[r2SCAN+rVV10] RbYbInTe3 (Cmcm): g(E_F) = 0.54 per eV per atom
[r²SCAN] Lu3Pt (Pnma): g(E_F) = 0.95 per eV per atom
[r²SCAN] tetragonal Pt4Cu3Sb (I4/mmm, No. 139): g(E_F) = 0.31 per eV per atom
[r²SCAN] orthorhombic Sr6In5Ga (Cmmm, No. 65): g(E_F) = 0.51 per eV per atom
[r²SCAN] monoclinic YMg3Ir (P21/m, No. 11): g(E_F) = 0.57 per eV per atom
[r²SCAN] tetragonal Rh4Pt4Sn (I4/mmm, No. 139): g(E_F) = 1.03 per eV per atom
[r2SCAN+rVV10] orthorhombic PbYb2Se4 (Pnma, No. 62): g(E_F) = 0.70 per eV per atom
[r²SCAN] SrPdGe (P21/c): g(E_F) = 0.25 per eV per atom
[r²SCAN] tetragonal CaRuSb2 (P4/nmm, No. 129): g(E_F) = 0.43 per eV per atom
[r2SCAN+U] monoclinic Ag3Co2Cl8 (C2/m, No. 12): g(E_F) = 0.54 per eV per atom
[r²SCAN] cubic Ba4Au (Pm-3m, No. 221): g(E_F) = 0.60 per eV per atom
[r²SCAN] Hf2Zr6Fe (P-62m): g(E_F) = 1.20 per eV per atom